Simulation summary

Formula & Symmetry & Theory & Remark & Total spin moment [μB per formula unit] \\
\hline
W$_{4}$O$_{11}$Cl$_{2}$ & P6mm & r2SCAN meta-GGA & - & 0.00 \\
CsReCl$_{5}$ & P4/mmm & r²SCAN+rVV10 & - & 0.00 \\
Ta2W2Co & I4/mmm & DFT (PBEsol) & not the ground state & 0.64 \\
VP$_{2}$O$_{7}$ & P2$_{1}$ & r2SCAN meta-GGA & - & 1.0 \\
dimanganese boride (Mn$_{2}$B) & P4/mmm & r2SCAN meta-GGA & - & 6.29 \\
AgIr(PO$_{4}$)$_{2}$ & P$\bar{1}$ & HSE06 hybrid DFT & - & 0.00 \\
CaZn$_{2}$In$_{2}$ & I4/mmm & r2SCAN meta-GGA & - & 0.00 \\
Zr$_{2}$CuAl$_{5}$ & I4/mmm & r2SCAN meta-GGA & - & 0.00 \\
LaPdTl & P$\bar{6}$2m & r2SCAN meta-GGA & - & 0.00 \\
MgMnF$_{5}$ & C2/c & r²SCAN+U & - & 0.00 \\
germanium monosulfide (GeS) & P4/nmm & r²SCAN+D4 & - & 0.00 \\
KLiSe & P4/nmm & DFT (PBE) & - & 0.00 \\
Nb2AlN & P63/mmc & r2SCAN meta-GGA & - & 0.00 \\
Zr$_{2}$VRu$_{3}$Si$_{3}$ & Amm2 & BLYP & another spin order may be lower & 1.12 \\
Rb$_{2}$LuYO$_{4}$ & Pnnm & HSE06 hybrid DFT & - & 0.00 \\
BaZrO3 & I4/mcm & HSE06 hybrid DFT & - & 0.00 \\